Cs2Pb2I3Br3 (Pmm2, orthorhombic)
functional: SevenNet-l3i5 (machine-learned potential)
unit-cell volume: 480.7 Å³
number of formula units Z: 1

LaZr3 (P-6m2, hexagonal)
functional: HSE06
unit-cell volume (4 atoms): 104.5 Å³

YNiZn4 (F-43m)
functional: WC
unit-cell volume: 368.8 Å³
number of formula units Z: 4

CoAgAl2 (P4/mmm, tetragonal)
functional: rVV10
unit-cell volume (4 atoms): 57.05 Å³
volume per atom: 14.26 Å³

RuSn2 (I4/mcm, tetragonal)
functional: r²SCAN
unit-cell volume (Z = 4): 234.8 Å³
volume per atom: 19.57 Å³

LaZn5 (P6/mmm)
functional: optB88-vdW
unit-cell volume: 106.3 Å³
number of atoms in the cell: 6

Nb2TaVGe2 (Immm, orthorhombic)
functional: PBEsol
unit-cell volume: 190.7 Å³
number of formula units Z: 2
volume per atom: 15.90 Å³

Cu2ScAlO4 (P2/m)
functional: PBE
unit-cell volume (8 atoms): 93.52 Å³

Mo8BrF47 (I4mm, tetragonal)
functional: HSE06+D3
unit-cell volume (112 atoms): 2069 Å³

Zr2TiS6 (C2/m, monoclinic)
functional: LDA
unit-cell volume (18 atoms): 352.9 Å³
volume per atom: 19.61 Å³

InBSF4 (F-43m, cubic)
functional: PBEsol
unit-cell volume (Z = 4): 349.1 Å³

MnRu2Bi (Immm, orthorhombic)
functional: MACE-MPA-0 (machine-learned potential)
unit-cell volume (Z = 2): 128.2 Å³
volume per atom: 16.02 Å³

RbHo3Al10C10 (P-3m1, trigonal)
functional: r²SCAN
unit-cell volume (24 atoms): 315.1 Å³

Eu3SiO5 (I4/mcm, tetragonal)
functional: r²SCAN
unit-cell volume: 498.2 Å³
number of formula units Z: 4
volume per atom: 13.84 Å³

WCu5 (P-62m, hexagonal)
functional: LDA
unit-cell volume (Z = 1): 70.71 Å³
volume per atom: 11.79 Å³

BaCd2 (Imma)
functional: r²SCAN+rVV10
unit-cell volume: 371.5 Å³
number of atoms in the cell: 12